At the r²SCAN+U level, Sr₂FeScO₅ (Ima2) shows a unit-cell volume (36 atoms) of 515.9 Å³.
According to DFT (r2SCAN), Zr3Sn (P63/mmc) has a cell volume V (Z = 2) of 178.6 Å³.
According to PBE+D3(BJ), InGaSTe (P-6m2) has a volume of the unit cell of 224.0 Å³ and a number of atoms in the cell of 8.
According to DFT-PBEsol, MoWIr4Al2 (P4/mmm) has a volume of the conventional unit cell (8 atoms) of 112.2 Å³.
According to DFT (r2SCAN), CaCu₄Ga (P6̄m2) has a unit-cell volume of 91.68 Å³ and a number of atoms in the cell of 6.
According to DFT (r2SCAN), Ta₂FeCo (Amm2) has a volume of the unit cell (Z = 2) of 113.0 Å³.
At the rev-vdW-DF2 level, GaSbBN3 (P3m1) shows a unit cell volume (Z = 2) of 171.3 Å³.
According to DFT (r2SCAN), Ag₃TeI (R3) has a unit cell volume (hexagonal axes) of 405.5 Å³ and a number of atoms in the cell of 15.